DFT results

When Sc4O3N in #221 is calculated with r2SCAN meta-GGA, the nearest-neighbour bond length d(Sc–N) is 2.23 angstrom and the nearest-neighbour bond length d(Sc–O) is 2.23 angstrom.
When Ca2CuHfSe5 in Cmc21 is calculated with r2SCAN meta-GGA, the nearest-neighbour bond length d(Cu–Se) is 2.35 angstrom, the nearest-neighbour bond length d(Hf–Se) is 2.68 angstrom and the nearest-neighbour bond length d(Ca–Se) is 2.95 angstrom.
We ran r2SCAN+U on Ba3Fe2RhO9 in P63mc and found that its nearest-neighbour bond length d(Fe–O) is 1.91 angstrom, its nearest-neighbour bond length d(Rh–O) is 1.94 angstrom and its nearest-neighbour bond length d(Ba–O) is 2.83 angstrom.
We ran r2SCAN+U on Ba2ZnFe2F14 in Pc and found that its nearest-neighbour bond length d(Fe–F) is 1.75 angstrom, its nearest-neighbour bond length d(Zn–F) is 1.96 angstrom, its minimum F–F interatomic distance is 2.06 angstrom and its nearest-neighbour bond length d(Ba–F) is 2.62 angstrom.